Computed values

## Sr5OS4 (I4, tetragonal)
DFT (r2SCAN) results
no: 2.047
n (E ∥ c): 2.049

## KLiSnSe2 (C2/m, monoclinic)
r2SCAN+rVV10 shifted to the HSE06 gap results
calculated absorption edge offset above Eg: 0.39 eV
optical absorption edge at 10 μm⁻¹ (direct transitions only): 2.80 eV
α_dir(589 nm): 1.3 per μm
ideal PCE at 0.5 μm absorber thickness (direct transitions only): 16.6 %

## Bi3SeBr7 (P3m1, trigonal)
r2SCAN+rVV10 results
minimum Bi–Se interatomic distance: 2.82 angstrom
minimum Bi–Br interatomic distance: 2.88 angstrom

## eta-Mo6Fe6C
DFT (r2SCAN) results
Mo 4d contribution to N(EF) in states per eV per Mo atom: 0.87
Fe 3d contribution to N(EF) in states per eV per Fe atom: 0.55
C 2p contribution to N(EF) in states per eV per C atom: 0.055

## Fr2NaTlI6 (Fm-3m)
r2SCAN+rVV10 shifted to the HSE06 gap results
α_dir(589 nm): 11 per μm
ideal PCE at 0.5 μm absorber thickness (direct transitions only): 15.9 %

## reidite (zirconium silicate) (I4_1/a, tetragonal), neutral missing Si atom (v(Si)), Si-rich
DFT (r2SCAN) results
change in net magnetic moment: 0.0 Bohr magnetons

## BaW(PO4)2 (C2/m, monoclinic)
r2SCAN+U results
energy above hull (E_hull): 0.0 meV per atom
calculated density: 4.97 g/cm3

## RbV2O6H (C2/c)
DFT (r2SCAN) results
average Bader volume per Rb atom: 27.9 Å³
average Bader volume per V atom: 7.8 Å³
average Bader volume per O atom: 18.8 Å³
average Bader volume per H atom: 1.2 Å³

## KBaYMoO6 (F-43m, cubic)
hybrid DFT (HSE06) results
calculated lowest direct bandgap: 3.21 eV

## CoAgPtNiAl4 (Pmmm, orthorhombic), 1:1 superlattice
DFT-PBEsol results
heat of formation: -0.6 eV per atom

## SiO2(001) (I-42d) on top of ZnSb2O6(100)
r2SCAN+rVV10 results
closest atomic contact across the interface: 1.67 angstrom

## Nb5Cr (Cmmm, orthorhombic), at 5 GPa
r2SCAN+rVV10 results
electronic DOS in a window of about ±0.2 eV centered on the Fermi energy: 1.174 states/eV per atom

## WV2C (Cmcm, orthorhombic), lattice parameters set to NbV2C values
DFT (r2SCAN) results
R at 589 nm: 56.96 %
index of refraction at 589 nm: 3.631
k at 589 nm: 3.507
index of refraction at 193 nm: 1.816
k at 193 nm: 2.536

## Rb2KAsF6 (Fm-3m, cubic)
DFT (r2SCAN) results
mean Bader effective charge QB of Rb: 0.92 e
mean Bader effective charge QB of K: 0.88 e
mean Bader effective charge QB of As: 2.02 e
mean Bader effective charge QB of F: -0.79 e

## ErMoB3 (P2_1/m, monoclinic)
DFT (r2SCAN) results
C11: 417 GPa
C12: 70.5 GPa
C13: 122 GPa
C22: 500 GPa
C23: 96.5 GPa
C33: 397 GPa

## CoMo2Sb2O10 (C2/c)
r2SCAN+U results
C11: 78.8 GPa
C12: 20.8 GPa
C13: 16.7 GPa
C22: 85.0 GPa
C23: 31.5 GPa
C33: 127 GPa

## CsTl2Sc3F12 (R-3m, rhombohedral)
r2SCAN shifted to the HSE06 gap+SOC results
ordinary refractive index at 589 nm: 1.57
refractive index for 589 nm light polarised parallel to the c-axis: 1.61

## Hf2FeIr3 (Cmmm, orthorhombic)
DFT-PBEsol results
bulk modulus K: 232 GPa

## Li2CuRhF8 (Cmmm, orthorhombic)
DFT (r2SCAN) results
saturation magnetization: 0.18 T
spin polarization at the Fermi level: -100 %

## Mo(100) on top of HfSiS(001)
r2SCAN+rVV10 results
work of separation W_sep: 2.36 J m⁻²
closest atomic contact across the interface: 2.34 angstrom
CPD: -0.83 eV

## Ca7Cd(O2)8 (P1, triclinic)
r2SCAN0 results
atomic volume: 12 Å³/atom

## Ca3Pt3Ge (C2/m, monoclinic)
DFT (r2SCAN) results
resistivity × MFP, worst axis: 44.8 ×10⁻¹⁶ Ω m²

## Sc8Hf2Zr (P-1, triclinic)
DFT (r2SCAN) results
electronic DOS in a window of about ±0.4 eV centered on the Fermi energy: 1.467 states/eV per atom

## Ga4TeSeS2 (P3m1), 2 + 2 superlattice
r2SCAN+D3(BJ) results
remark: doubtful
electron effective mass m*: 0.20 m0

## MgTi4Ru5 (P4/mmm)
DFT (r2SCAN) results
plasma energy ħω_p: 4.78 eV
root-mean-square Fermi velocity: 5.39 ×10⁵ m/s
ρλ: 13.0 ×10⁻¹⁶ Ω m²
lowest Drude plasma frequency: 4.77 eV
largest principal plasma frequency: 4.78 eV
figure of merit ρλ along the optimal transport axis: 12.6 ×10⁻¹⁶ Ω m²

## lithium beryllium silicate (Pc, monoclinic)
DFT (r2SCAN) results
mean Bader effective charge QB of Li: 0.90 e
mean Bader effective charge QB of Be: 1.76 e
mean Bader effective charge QB of Si: 3.31 e
mean Bader effective charge QB of O: -1.72 e

## Ca2ZnGe3 (Pmm2, orthorhombic)
DFT (r2SCAN) results
Ca 3d contribution to N(EF) in states per eV per Ca atom: 0.33
Zn 3d contribution to N(EF) in states per eV per Zn atom: 0.007
Ge 4s contribution to N(EF) in states per eV per Ge atom: 0.047
Ge 4p contribution to N(EF) in states per eV per Ge atom: 0.20

## Tl3Np2VS6 (C2/m, monoclinic)
DFT (r2SCAN) results
atomic volume: 25 Å³/atom

## Ag2FeSbO6 (P21/c)
r2SCAN+U results
main component Vzz of the EFG tensor at Ag: -12.0 ×10²¹ V/m²
ηQ(Ag): 0.26
main component Vzz of the EFG tensor at Fe: 4.17 ×10²¹ V/m²
ηQ(Fe): 0.62
main component Vzz of the EFG tensor at Sb: 7.40 ×10²¹ V/m²
ηQ(Sb): 0.57

## rocksalt lead sulfide, substitutional Bi impurity at the Pb site (Bi(Pb))
hybrid DFT (HSE06) results
remark: further charges may be stable
trap level Et − Ev (0/+): 0.81 eV
trap depth Ec − Et (0/+): 0.00 eV

## SrCa2LaPd (P4/mmm)
DFT (r2SCAN) results
width of the photon-energy range with hyperbolic dispersion: 0.00 eV
mean imaginary dielectric constant ε₂ due to interband transitions at wavelengths of 800 to 2500 nm: 29

## WRh (P4/mmm)
DFT (r2SCAN) results
closest Rh–Rh contact distance: 2.74 angstrom
closest W–W contact distance: 2.74 angstrom